Computed values

[DFT-r2SCAN] ordered In0.5Ga0.5P0.25As0.75 (P3m1), at a pressure of 4 GPa: minimum optical phonon frequency ω_min at the Γ point (imaginary modes negative) = 37.78 cm-1
[r2SCAN-L] CoNi5 (C2/m): N(E) within ~0.2 eV of EF = 1.137 states/eV per atom, spin polarisation near the Fermi level = -73.68 %, maximum atom-resolved spin moment = 1.758 Bohr magnetons
[r2SCAN+SOC] Ba2Ca2P2S (I4/mmm), holes (remark: The undoped crystal's own electrons and holes change the coefficient by 10 μV/K or more up to 10¹⁹ per cm³ at 900 K, and the second set's often at heavier doping and lower temperature too. Those values hang on the gap, and on giving electrons and holes the same relaxation time. r2SCAN usually makes a gap too narrow. HSE06 gives these bands a gap of 1.13 eV): Seebeck coefficient S at T = 300 K and doping concentration 1e+18 cm⁻³ = 559 uV/K, Seebeck coefficient S at T = 300 K and doping concentration 1e+19 cm⁻³ = 361 uV/K, Seebeck coefficient S at T = 300 K and doping concentration 1e+20 cm⁻³ = 168 uV/K, Seebeck coefficient S at T = 300 K and doping concentration 1e+21 cm⁻³ = 46 uV/K
[DFT-r2SCAN] La2TcPt3Si4 (P-4m2): ε2 at 3 eV excluding the intraband (Drude) term = 11, ε2 at 5 eV excluding the intraband (Drude) term = 9.8
[DFT-HSE06] BaTe3 (P-421m): electronic dielectric constant = 10.4, refractive index = 3.23, birefringence magnitude = 0.248, reflectivity below the band gap = 0.278, electronic polarizability αe = 25.4 Å³ per formula unit
[DFT-r2SCAN] Na5SiP3 (P21/c): me* = 0.90 m_0
[r2SCAN+U and HSE06] Mn2(PO4)(P2O7) (P-1): static relative permittivity = 8.0
[r2SCAN+U+rVV10] Mn2VBr6 (C2/m): average QTAIM charge of Mn = 1.35 e, average QTAIM charge of V = 1.35 e, average QTAIM charge of Br = -0.67 e
[r2SCAN+U+rVV10] Na3Tl3VCl8 (R-3m): magnetic moment per atom = 0.20 μB/atom
[r2SCAN+rVV10 with HSE06 band edges] InSb(110) [F-43m] on YVO4(100) [I41/amd]: VBM of InSb relative to YVO4 = 4.10 eV, CBM of InSb relative to YVO4 = -0.265 eV
[DFT-PBEsol] Rh3In5AlTe (Fmm2): calculated density = 8.71 g/cc, E_compound − E_competing phases = 76 meV atom⁻¹, density of states at the Fermi level = 0.28 per eV per atom
[DFT-r2SCAN] Ba2Ni2Zn (R-3m), (0001) face: vacuum work function = 2.53 eV